compound  space group  case  theory  remark  result
KTbGeS$_4$  P2$_1$  -  r²SCAN+rVV10  -  elastic constant (C46) 0.4 GPa
NaCl(100) deposited on Ba$_5$Sb$_4$(001), fit 2  -  -  r²SCAN+rVV10  -  work of separation 0.305 J/m²; shortest distance across 3.04 Å; interface dipole -0.0290 eV
Mg$_4$BiSbAs$_2$O$_{12}$  Amm2  -  DFT-r2SCAN  -  mean electron effective mass 0.82 m_e
Bi$_3$In$_3$Se$_8$  R-3m  -  r²SCAN+rVV10  -  volume 29.9 Å³/atom
ZrSSe  P-3m1  -  HSE06+D3(BJ)  -  lowest optical phonon at the zone centre (negative if imaginary) 34.82 cm⁻¹
BaCa2Sb2  P-3m1  electrons  r²SCAN+SOC  -  Seebeck coefficient at 600 K (doping 1e+18 per cm³) -621 μV/K; Seebeck coefficient at 600 K (doping 1e+19 per cm³) -423 μV/K; Seebeck coefficient at 600 K (doping 1e+20 per cm³) -231 μV/K; Seebeck coefficient at 600 K (doping 1e+21 per cm³) -77 μV/K
CsMo$_3$Se$_3$  P6$_3$/m  -  DFT-r2SCAN  -  volume 26.4 Å³/atom
cubic Mg$_3$B$_7$O$_{13}$Br boracite  -  -  r²SCAN shifted to the HSE06 gap  -  refractive index at long wavelengths 1.68; electronic permittivity 2.84; refractive index at 589 nm 1.70; Abbe number 80; onset of direct absorption at 1 per μm 8.04 eV; calculated onset above band gap 0.13 eV
film of ThRh$_3$(110) on CuAlS$_2$(101)  -  -  r²SCAN+rVV10 with HSE06 band edges  this method failed a lab check: a barrier's change between two metals on one substrate  electron barrier 2.02 eV; hole barrier 1.11 eV
FeSn$_3$  Cmce  119Sn Mössbauer spectrum  DFT-r2SCAN  -  mean isomer shift against CaSnO3 or SnO2 2.25 mm/s
Eu$_3$Bi$_2$S$_4$F$_4$  I4/mmm  -  r²SCAN+rVV10  -  log moment slope with log volume 0.04; hydrostatic bulk modulus 66.9 GPa
NaPd4Sn4  I4/m  (110) surface  DFT-r2SCAN  -  work function 3.70 eV
Np$_2$N$_2$Se  P-3m1  -  DFT-r2SCAN  -  formation energy -1.79 eV/atom
MgAgSn$_2$  P4/mmm  -  DFT-PBEsol  -  density of states within about 0.2 eV of the Fermi level 0.353 states/eV per atom; mean Fermi velocity 10.47 10⁵ m/s; shear modulus (Hill average) 12.58 GPa; Young's modulus (Hill average) 35.35 GPa; elastic constant C11 75.75 GPa; elastic constant C12 59.38 GPa
Y2ScSi2  Immm  -  DFT-r2SCAN  -  field gradient Vzz (Si) -3.06 ×10²¹ V/m²; field gradient's asymmetry (Si) 0.87
YMg$_{14}$Ga  P-6m2  -  DFT-r2SCAN  -  electrons per atom (filled shells, Y 4d) 3.1; band centre from the Fermi level (filled shells, Y 4d) -1.12 eV; electrons per atom (filled shells, Ga 4s) 1.8; band centre from the Fermi level (filled shells, Ga 4s) -5.99 eV; electrons per atom (filled shells, Ga 4p) 3.5; band centre from the Fermi level (filled shells, Ga 4p) -2.50 eV